Within r²SCAN, the (132) surface plane of Al13Zr5Ge2 (I4/m) is found to have a γ_surf of 1.51 J/m^2. Within r²SCAN, ordered Zn1.5Cd0.5OS (C2) (biaxially strained by +3% in the (001) plane) is found to have an elastic strain energy of 9.969 meV/atom and an average in-plane stress (σ_xx + σ_yy)/2 (tensile > 0) of 3.248 GPa. Sc3As2P (P-3m1) was studied in r²SCAN, where its G equals 63.5 GPa, its Young's modulus (Y) equals 156 GPa, its Poisson coefficient equals 0.23, its D_calc equals 4.38 g/cm3, its B equals 95.3 GPa and its A^U equals 0.35. Hf2AsP (P63/mmc) was studied in r²SCAN (remark: metallic, and in good metals electrons carry most of the heat), where its electronic thermal conductivity from the Wiedemann–Franz law at 300 K equals 29 W/mK, its Pugh ratio (K/G) equals 1.68, its longitudinal wave velocity equals 5.03 km s⁻¹, its S-wave velocity V_S equals 2.90 km s⁻¹, its average elastic wave velocity v_m equals 3.22 km s⁻¹, its Debye temperature θ_D equals 361 K and its minimum lattice thermal conductivity equals 0.85 W/mK. CoY6Br10 (P-1) was studied in r²SCAN+rVV10, where its G equals 15.1 GPa, its Young's modulus (Y) equals 37.4 GPa, its Poisson coefficient equals 0.24, its D_calc equals 4.51 g/cm3, its B equals 22.8 GPa and its A^U equals 0.98. Within r²SCAN+rVV10, GdAs31Te16Se32 (Cm) (remark: the magnetic order is undecided) is found to have a maximum atomic magnetic moment μ_max of 6.98 Bohr magnetons, a J_s of 0.04 T and an energy change from FM to the most stable non-FM ordering of 0.0 meV per magnetic atom. Within Boltzmann equation in r²SCAN, CrPrB4 (Pbam) (remark: without scattering by electrons or spins; metallic, and in good metals electrons carry most of the heat; the lattice part leaves out scattering by electrons, so may be too high) is found to have a κ_L,max/κ_L,min at 300 K (r2SCAN, BTE) of 1.73, a r2SCAN BTE phonon thermal conductivity κ_ph in the direction of poorest heat conduction at 300 K of 25.79 W/mK and a κ_l,avg at T = 300 K (r²SCAN) of 33.0 W/mK. AlCoFe (I4mm) was studied in PBEsol, where its elastic constant C12 equals 109.5 GPa, its elastic constant C13 equals 158.3 GPa, its elastic constant C33 equals 236.0 GPa, its elastic constant C44 equals 151.9 GPa, its highest spin moment of any atom equals 2.054 Bohr magnetons and its magnetocrystalline anisotropy energy (positive for an easy axis) equals 0.098 meV/atom. Within r²SCAN, Mo5Nb6Ta (Cmmm) is found to have a formation energy from the elements of -0.10 eV/atom. Within r²SCAN, PbTl2Sr3 (Cmmm) is found to have an avg. Bader vol. (Sr) of 22.0 Å³, an avg. Bader vol. (Tl) of 44.4 Å³ and an avg. Bader vol. (Pb) of 49.0 Å³. ordered K0.25Na2.75AlF6 (R3) was studied in HSEsol, where its D_calc equals 2.95 g/cm3 and its energy above the convex hull of competing phases equals 17 meV/atom. In4Cu2Sc3 (C2/m) was studied in r²SCAN, where its worst-axis ρ_0λ equals 18.1 ×10⁻¹⁶ Ω m² and its spin polarization P of the electric current equals -20 %. elpasolite ScNaK2F6 was studied in r²SCAN+rVV10, where its theoretical E_g equals 7.95 eV. Within r²SCAN+rVV10, (N2H6)(H2PO4)2 (P21/c) is found to have an electron effective mass at 5° from the normal to the bc plane of 0.54 mₑ, an electron effective mass along a direction 5° from [001] of 0.71 mₑ and an effective electron mass in the b direction of 1.1 mₑ. Within r²SCAN, Ir2RuHf (P4/mmm) is found to have an interband part of Im ε(ω) at a photon energy of 3 eV of 18 and an interband part of Im ε(ω) at a photon energy of 5 eV of 15. Within HSE06, the (001) surface of NaLi3(NH2)4 (I-4) (ending in half a plane of Na over 2 H, from the bulk band edges) is found to have an E_vac − E_VBM of 4.89 eV.